Calculated properties

Within AM05, AsCuSe [Pnma] is found to have a computed bandgap energy of 0.00 eV.
Cd<sub>4</sub>F<sub>10</sub>Li [C2/m] was studied in HSE06, where its computed bandgap energy equals 3.45 eV.